HSE06 predicts that Ce1 H5 Mn1 (space group No. 63) has a maximum magnitude of the atomic-sphere moment μ(Ce) of 0.93 Bohr magnetons and a maximum magnitude of the atomic-sphere moment μ(Mn) of 0.78 Bohr magnetons.

HSE06 predicts that Ce1 Li1 O12 P4 (space group No. 15) has a maximum magnitude of the atomic-sphere moment μ(Ce) of 0.95 Bohr magnetons.